Calculated properties

formula & space group & system & method & result \\
\hline
quartz (silicon(IV) oxide) & P3221, no. 154 & Sn_Si–Ge_Si complex & r2SCAN & (0/-) defect level above the top of the valence band 5.07 eV \\
elemental silicon-I & - & V_Si–P_Si complex & HSE06 & (+/0) defect level above the top of the valence band 0.18 eV; (+/0) defect level below the bottom of the conduction band 0.97 eV; (0/-) defect level above the top of the valence band 0.78 eV; (0/-) defect level below the bottom of the conduction band 0.36 eV \\